tetragonal ordered Ga₀.₅Al₀.₅As (P4̄m2) was studied in HSE06 hybrid DFT, where its calculated bandgap energy equals 1.99 eV.

Within HSE03, TiVCN (P3m1) is found to have a calculated bandgap energy of 0.00 eV.